DFT results

With HSE03, we obtain for PdNi2Zn (P4/mmm) (remark: another spin order may be lower) a magnetic moment per formula unit of 1.72 μB.

With r2SCAN+rVV10, we obtain for Ti3Os3SiP2 (P-62m) a magnetic moment per formula unit of 0.00 μB.

With DFT (PBEsol), we obtain for CoZr3C3 (Pmmm) a magnetic moment of 0.00 μB per formula unit.

With r2SCAN+D3(BJ), we obtain for samarium disulfide (SmS2) (P4/nmm) (remark: another spin order may be lower) a magnetic moment of 5.15 μB/formula unit.

With r2SCAN meta-GGA, we obtain for LiNi2O4 (Fd-3m) (remark: the magnetic order is undecided) a net magnetic moment per f.u. of 0.00 μB.

With r2SCAN+U, we obtain for Zn3Al2CrO8 (C2/m) a total moment μ_tot of 0.00 μB per formula unit.

With DFT (PBEsol), we obtain for Ni3Rh2 (Immm) (remark: doubtful: two programs disagree under PBEsol) a total magnetic moment of 1.49 μB/formula unit.

Calculations on FeNi4P (Cmcm) with r2SCAN meta-GGA yield a magnetic moment per formula unit of 3.8 μB.

Calculations on Pd2CuF6 (P-1) with r2SCAN meta-GGA yield a magnetic moment of 0.00 μB/formula unit.

With r2SCAN meta-GGA, we obtain for Zr12Ca7SrO32 (Cm) a magnetic moment per formula unit of 0.00 μB.

With r2SCAN meta-GGA, we obtain for Ce4As3 (I-43d) (remark: the magnetic order is undecided) a magnetic moment per formula unit of 6.75 μB.

Calculations on Hf2BN (Cmcm) with DFT (PBE) yield a magnetic moment per formula unit of 0.00 μB.